Simulation summary

| Formula | Space group | System | Method | Result |
|---|---|---|---|---|
| Pt2Au4Zn | I4/mmm | start: PBEsol | G0W0 from PBEsol | excited-electron lifetime at 2 eV from one-shot GW on top of PBEsol 12.0 fs; electron λ_inel (2 eV, G₀W₀ on PBEsol) 14.4 nm; PBEsol+G0W0 quasiparticle lifetime of holes 2 eV below the Fermi level 7.7 fs; PBEsol+G₀W₀ inelastic mean free path (IMFP) of 2 eV holes 2.2 nm; electron λ_inel (5 eV, G₀W₀ on PBEsol) 2.9 nm |
| Sn2TiSe4Te2 | C2/m | at 6 GPa | DFT-LDA | lowest optical phonon frequency at Γ (imaginary shown as negative) 45.69 cm^-1 |
| Cs3AlTi2O7 | C2/c | - | DFT (r2SCAN) | NN Ti–O separation 1.73 angstrom; NN Al–O separation 1.76 angstrom; NN Cs–O separation 2.96 angstrom |
| Hg2InBi5 | Cm, monoclinic | - | r2SCAN+rVV10 | elastic constant C11 44.6 GPa; elastic constant C12 37.1 GPa; elastic constant C13 26.7 GPa; elastic constant C22 48.6 GPa; elastic constant C23 37.0 GPa; elastic constant C33 54.3 GPa |